{"compound": "ZrMgLa2O6", "space_group": "No. 14", "method": "PBEsol", "net moment [μB/formula unit]": 0.00}
{"compound": "SnSrCl4", "space_group": "No. 26", "method": "r²SCAN+rVV10", "net moment [μB/formula unit]": 0.00}
{"compound": "InCu5Eu", "space_group": "No. 166", "method": "PBE+U", "remark": "other calculations of this phase find no net moment", "net moment [μB/formula unit]": 7.09}
{"compound": "Cu3NaSe2", "space_group": "No. 160", "method": "HSE06", "net moment [μB/formula unit]": 0.00}
{"compound": "Cr5Sr5O14", "space_group": "No. 166", "method": "r²SCAN+U", "net moment [μB/formula unit]": 0.00}
{"compound": "Ce2BaO4", "space_group": "No. 62", "method": "r²SCAN+rVV10", "remark": "the magnetic order is undecided", "net moment [μB/formula unit]": 2.00}
{"compound": "MnSb2O4", "space_group": "No. 135", "method": "r²SCAN+U", "net moment [μB/formula unit]": 0.00}
{"compound": "CoC2N2S2", "space_group": "No. 12", "method": "LDA", "remark": "other calculations of this phase find no net moment", "net moment [μB/formula unit]": 1.00}
{"compound": "ZnIr2Co", "space_group": "No. 160", "method": "r²SCAN", "net moment [μB/formula unit]": 2.75}
{"compound": "Sn2V3Se2", "space_group": "No. 5", "method": "r²SCAN", "net moment [μB/formula unit]": 0.00}
{"compound": "NiCo3Ir", "space_group": "No. 44", "method": "SOGGA", "net moment [μB/formula unit]": 0.00}
{"compound": "In2MgAs2Se2S2", "space_group": "No. 164", "method": "r²SCAN+rVV10", "net moment [μB/formula unit]": 0.00}
{"compound": "Tl2Sn2TeS2", "space_group": "R-3m", "method": "HSE06+D3", "net moment [μB/formula unit]": 0.00}
{"compound": "FeNaCs2F6", "space_group": "No. 225", "method": "r²SCAN+SOC", "remark": "other calculations of this phase find no net moment", "net moment [μB/formula unit]": 5.00}
{"compound": "SnTi3O8", "space_group": "No. 113", "method": "r²SCAN", "net moment [μB/formula unit]": 0.00}
{"compound": "LiNbO3-type MgSiO3", "method": "r²SCAN", "net moment [μB/formula unit]": 0.00}